Computed values

Q: What does r2SCAN meta-GGA give for Sc4CoGa3 in P4/mmm?
A: The energy above the hull (EAH) is 19 meV atom⁻¹, the atomisation energy per atom is 4.26 eV atom⁻¹, the Fermi-level density of states is 0.32 per eV per atom, the unrenormalized Sommerfeld coefficient γ0 is 6.08 mJ/(mol K²) and the crystal density is 5.18 g/cm^3.

Task: estimate the r2SCAN meta-GGA result for Hf2ZrPd4Sb4 in I-42m.
Answer: vibrational entropy S_vib at T = 50 K 44 J/(mol K), vibrational entropy S_vib at T = 100 K 145 J/(mol K), vibrational entropy S_vib at T = 200 K 302 J/(mol K), vibrational entropy S_vib at T = 298 K 405 J/(mol K), vibrational entropy S_vib at T = 600 K 593 J/(mol K) and vibrational entropy S_vib at T = 1000 K 732 J/(mol K)

Task: estimate the r2SCAN+rVV10 result for a-Sn0.71Ga0.29O1.86 (remark: a learned potential made the glass).
Answer: S_vib(300 K) 2.33 k_B per atom and zero-point vibrational energy 69.6 meV atom⁻¹

Q: What does r2SCAN meta-GGA give for Cu3PdBa2Ge4 in P-4m2?
A: The energy above the hull (EAH) is 76 meV atom⁻¹, the atomisation energy per atom is 3.93 eV atom⁻¹, the Fermi-level density of states is 0.48 per eV per atom, the unrenormalized Sommerfeld coefficient γ0 is 11.4 mJ/(mol K²) and the crystal density is 7.01 g/cm^3.

Task: estimate the r2SCAN meta-GGA result for YbEr2S4 in Pnma.
Answer: energy above the hull (EAH) 0.0 meV atom⁻¹, Fermi-level density of states 0.35 per eV per atom, unrenormalized Sommerfeld coefficient γ0 5.74 mJ/(mol K²), crystal density 6.66 g/cm^3, total magnetic moment without the Er 4f contribution 0.06 μB per formula unit and formation energy with SOC -2.418 eV atom⁻¹

Q: What does r2SCAN meta-GGA give for Zn2Pt9Rh in P4/mmm?
A: The energy above the hull (EAH) is 0.0 meV atom⁻¹, the atomisation energy per atom is 5.22 eV atom⁻¹, the Fermi-level density of states is 0.85 per eV per atom, the unrenormalized Sommerfeld coefficient γ0 is 24.1 mJ/(mol K²), the crystal density is 18.55 g/cm^3 and the formation energy with SOC is -0.246 eV atom⁻¹.

Q: What does r2SCAN meta-GGA give for Co3Fe5 in I4/mmm?
A: The energy above the hull (EAH) is 2 meV atom⁻¹, the atomisation energy per atom is 4.87 eV atom⁻¹, the Fermi-level density of states is 0.23 per eV per atom, the unrenormalized Sommerfeld coefficient γ0 is 4.32 mJ/(mol K²) and the crystal density is 8.31 g/cm^3.

Q: What does PBEsol+DMFT give for Ti2TaPb3O9 in P-3m1 (same cell size and shape as Ba3TaTi2O9)?
A: The coefficient of the T-linear term in the electronic heat capacity is 15.51 mJ/(mol K²).

Experimentally, UMn2Ge2 (I4/mmm) has a Sommerfeld coefficient of 30.3 mJ/(mol K²) (ThCr2Si2 type).
Task: estimate the r2SCAN meta-GGA result for UMn2Ge2 in I4/mmm.
Answer: energy above the hull (EAH) 0.0 meV atom⁻¹, atomisation energy per atom 4.34 eV atom⁻¹, Fermi-level density of states 0.67 per eV per atom, unrenormalized Sommerfeld coefficient γ0 7.90 mJ/(mol K²), crystal density 8.97 g/cm^3 and formation energy with SOC -0.402 eV atom⁻¹

Q: What does r2SCAN+rVV10 give for ReFrBr6 in C2/c?
A: The energy above the hull (EAH) is 13 meV atom⁻¹, the Fermi-level density of states is 0.55 per eV per atom, the unrenormalized Sommerfeld coefficient γ0 is 10.32 mJ/(mol K²), the crystal density is 5.80 g/cm^3 and the formation energy with SOC is -0.819 eV atom⁻¹.

Q: What does r2SCAN meta-GGA give for dolomite-type BaTi(BO3)2 in R-3?
A: The vibrational entropy S_vib at T = 50 K is 18 J/(mol K), the vibrational entropy S_vib at T = 100 K is 53 J/(mol K), the vibrational entropy S_vib at T = 200 K is 122 J/(mol K), the vibrational entropy S_vib at T = 298 K is 179 J/(mol K), the vibrational entropy S_vib at T = 600 K is 311 J/(mol K) and the vibrational entropy S_vib at T = 1000 K is 426 J/(mol K).

Task: estimate the r2SCAN+U result for V3RbCs2F12 in P-1.
Answer: constant-volume heat capacity at 50 K 117 J/(mol K), constant-volume heat capacity at 100 K 218 J/(mol K), constant-volume heat capacity at 200 K 333 J/(mol K), constant-volume heat capacity at 298 K 383 J/(mol K), constant-volume heat capacity at 600 K 430 J/(mol K) and constant-volume heat capacity at 1000 K 441 J/(mol K)

Q: What does r2SCAN meta-GGA give for Zn4LaCa2 in Immm?
A: The energy above the hull (EAH) is 18 meV atom⁻¹, the atomisation energy per atom is 2.30 eV atom⁻¹, the Fermi-level density of states is 0.74 per eV per atom, the unrenormalized Sommerfeld coefficient γ0 is 12.11 mJ/(mol K²) and the crystal density is 4.59 g/cm^3.

Q: What does r2SCAN+U give for NiMg6O8 in Fm-3m?
A: The constant-volume heat capacity at 50 K is 8 J/(mol K), the constant-volume heat capacity at 100 K is 57 J/(mol K), the constant-volume heat capacity at 200 K is 190 J/(mol K), the constant-volume heat capacity at 298 K is 267 J/(mol K), the constant-volume heat capacity at 600 K is 342 J/(mol K) and the constant-volume heat capacity at 1000 K is 362 J/(mol K).

Task: estimate the PET-MAD, harmonic, on a structure that the potential relaxed and DFT didn't result for Bi2YNa2Cs in Pbcm.
Answer: MLIP ratio of the top to the bottom of the first phonon gap (1 if gapless) 1.1, ZPE (MLIP) 18.0 meV atom⁻¹ and vibrational entropy at 298 K from a machine-learning potential 286.8 J/(mol K)

Q: What does r2SCAN meta-GGA give for PdRhSc2 in P4/mmm?
A: The energy above the hull (EAH) is 6 meV atom⁻¹, the atomisation energy per atom is 5.38 eV atom⁻¹, the Fermi-level density of states is 0.52 per eV per atom, the unrenormalized Sommerfeld coefficient γ0 is 4.88 mJ/(mol K²) and the crystal density is 7.22 g/cm^3.

Q: What does r2SCAN meta-GGA give for SnPdSr in P2_1/c?
A: The energy above the hull (EAH) is 0.0 meV atom⁻¹, the atomisation energy per atom is 3.86 eV atom⁻¹, the Fermi-level density of states is 0.25 per eV per atom, the unrenormalized Sommerfeld coefficient γ0 is 1.80 mJ/(mol K²), the crystal density is 6.48 g/cm^3 and the formation energy with SOC is -0.806 eV atom⁻¹.

Q: What does r2SCAN meta-GGA give for PtPd7Mn4 in P-1?
A: The energy above the hull (EAH) is 53 meV atom⁻¹, the atomisation energy per atom is 4.36 eV atom⁻¹, the Fermi-level density of states is 0.41 per eV per atom, the unrenormalized Sommerfeld coefficient γ0 is 11.6 mJ/(mol K²), the crystal density is 10.77 g/cm^3 and the formation energy with SOC is -0.416 eV atom⁻¹.

Task: estimate the r2SCAN meta-GGA result for Zn2Fr3F8 in R-3m.
Answer: energy above the hull (EAH) 84 meV atom⁻¹, Fermi-level density of states 0.74 per eV per atom, unrenormalized Sommerfeld coefficient γ0 22.5 mJ/(mol K²), crystal density 5.63 g/cm^3 and formation energy with SOC -2.518 eV atom⁻¹

Q: What does r2SCAN+U, harmonic give for SnTiO4 in Pmma?
A: The upper limit over lower limit of the lowest-frequency gap in the r2SCAN+U phonon spectrum (set to 1 without a gap) is 1, the vibrational zero-point energy at the r2SCAN+U level is 71.6 meV atom⁻¹ and the vibrational contribution to the entropy at T = 298 K from r2SCAN with a Hubbard U correction is 106.8 J/(mol K).

Q: What does r2SCAN meta-GGA give for Ir3Sr4C5 in C2/m?
A: The energy above the hull (EAH) is 23 meV atom⁻¹, the atomisation energy per atom is 5.78 eV atom⁻¹, the Fermi-level density of states is 0.38 per eV per atom, the unrenormalized Sommerfeld coefficient γ0 is 10.7 mJ/(mol K²), the crystal density is 7.15 g/cm^3 and the formation energy with SOC is -0.224 eV atom⁻¹.

Q: What does r2SCAN meta-GGA give for Sn2In2CuAgS8 in Imm2?
A: The vibrational entropy S_vib at T = 50 K is 56 J/(mol K), the vibrational entropy S_vib at T = 100 K is 155 J/(mol K), the vibrational entropy S_vib at T = 200 K is 329 J/(mol K), the vibrational entropy S_vib at T = 298 K is 451 J/(mol K), the vibrational entropy S_vib at T = 600 K is 685 J/(mol K) and the vibrational entropy S_vib at T = 1000 K is 861 J/(mol K).

Q: What does GGA-PBEsol give for rock-salt tin arsenide (SnAs) in Fm-3m?
A: The orientation-averaged linear thermal expansion coefficient αL(300 K) is 15.94 ppm/°C, the Grüneisen parameter at room temperature is 2.018, the Cp (300 K) is 50.54 J/(mol K) and the entropy at 298.15 K is 85.14 J/(mol K).

Q: What does a learned potential, harmonic, on a structure that the potential relaxed and DFT didn't give for NaCl-type scandium monoselenide (ScSe) (at: L)?
A: The MLIP ratio of the top to the bottom of the first phonon gap (1 if gapless) is 1, the ZPE (MLIP) is 30.7 meV atom⁻¹, the vibrational entropy at 298 K from a machine-learning potential is 67.6 J/(mol K) and the lowest phonon at L (negative if imaginary) by a learned potential is 99 cm⁻¹.